## La4ZnSe3 in I4/mmm
r²SCAN+rVV10 results
maximum ρλ over the transport axes: 44.8 ×10⁻¹⁶ Ω m²

## CaAl4S7 in Pmn21
r2SCAN meta-GGA results
bulk elastic modulus: 22 GPa

## Ca2Zn5Al3 in P-4m2
r2SCAN meta-GGA results
width of the hyperbolic frequency range: 0.00 eV
average interband dielectric loss factor ε″ over the 800–2500 nm band: 27

## K2Ce2CoO6 in C2/m
r²SCAN+U results
energy above the hull (EAH): 113 meV/atom
density ρ: 4.46 g/cm^3

## BaNd2ZnS5 in I4/mcm
r2SCAN meta-GGA results
barium electric field gradient (Vzz): -4.27 ×10²¹ V/m²
η of the EFG at Ba: 0.00
magnitude of CQ(Ba): 24.4 MHz
highest Ba NQR frequency: 12.2 MHz
zinc electric field gradient (Vzz): -2.98 ×10²¹ V/m²
η of the EFG at Zn: 0.00

## HfZrO4 in Pc, Y(Hf)-Ga(Hf), ordered alloy phase
HSE06 hybrid DFT results
remark: the host may rearrange around Ga_Hf–Y_Hf(+1); the host may rearrange around Ga_Hf–Y_Hf(0)
(+/0) donor level above the valence band: 0.89 eV
(+/0) donor level below the conduction band: 4.69 eV

## La2Zr2O7 in C2/m, H(i) center, growth conditions giving the lowest defect formation energy
r²SCAN with HSE06 band edges results
formation energy at the VBM for charge state +1: -2.25 eV
formation energy at the VBM for charge state -1: 5.42 eV

## Y6Ag2N in P21/c
r2SCAN meta-GGA results
rigidity modulus: 29.5 GPa
Young modulus: 76.7 GPa
negative ratio of transverse to axial strain: 0.30
density ρ: 5.63 g/cm^3
K: 63.7 GPa
Ranganathan–Ostoja-Starzewski anisotropy index: 0.30

## CaPdAl6 in P4/mmm
HSE06 hybrid DFT results
DOS within ~0.2 eV of EF: 0.257 states/eV per atom

## perovskite LaRhO3, Cl(O) center, position 8d, fractional coordinates 0.2, 0.55, 0.7, growth limit with the lowest E_form for this defect
r²SCAN with HSE06 band edges results
energy of defect formation with the Fermi level at the gap centre: 2.56 eV

## La2ReO5 in I4/m, gap: HSE06, wavelength: 589, thickness: 500
r2SCAN meta-GGA results
calculated Kane energy at the minimum direct band gap: 0.00 eV

## Bi3PS3 in P21/m, (010) surface, 8.1 Å film
r2SCAN meta-GGA results
surface electron affinity χ: 4.25 eV